1. Hf3N4 in Fd-3m: vdW-DF-cx conventional cell volume (Z = 8) 735.5 Å³
2. Na3LaBr6 in R3: r2SCAN+rVV10 cell volume V (hexagonal axes, 30 atoms) 944.1 Å³
3. AlIn₃NSb₃ in Amm2: DFT (r2SCAN) volume of the conventional unit cell 449.1 Å³, number of atoms in the cell 16
4. NaGeTaO₅ in C2/c: B3LYP volume of the unit cell 429.1 Å³, number of formula units Z 4, volume per atom 13.41 Å³
5. hexaindium heptasulfide (In₆S₇) in P2₁/m: rev-vdW-DF2 unit cell volume (26 atoms) 605.3 Å³
6. rutile palladium dioxide: hybrid DFT (HSE06) unit cell volume 62.22 Å³, number of atoms in the cell 6, volume per atom 10.37 Å³
7. Pb2SnGeF8 in P4mm: r2SCAN+rVV10 unit cell volume 180.6 Å³, number of formula units Z 1
8. perovskite-type YRh3B in Pm-3m: r2SCAN+rVV10 unit cell volume (Z = 1) 72.10 Å³